{"formula": "BiGaTeO6", "sg": "P312", "xc": "r2SCAN", "ε(0)": 24.2}
{"formula": "Mg3Ba2F10", "sg": "C2/m", "xc": "r2SCAN", "ε(0)": 9.7}
{"formula": "RuC4O4F6", "sg": "P-1", "xc": "r2SCAN+rVV10 and HSE06", "ε(0)": 3.0}
{"formula": "AlIrTaLi", "sg": "F-43m", "xc": "PBEsol+D3(BJ)-ATM", "remark": "doubtful", "ε(0)": 32.3}
{"formula": "BaGe2O5", "sg": "P-1", "xc": "r2SCAN", "ε(0)": 15.2}
{"formula": "MnMgGe2O6", "sg": "C2/c", "xc": "r2SCAN+U and HSE06", "ε(0)": 8.9}
{"formula": "Sc2Ba3S6", "sg": "I4/mmm", "xc": "r2SCAN", "ε(0)": 16.6}
{"formula": "ordered Cd0.75Zn0.25S", "sg": "R3m", "xc": "PBEsol", "remark": "doubtful", "ε(0)": 9.9}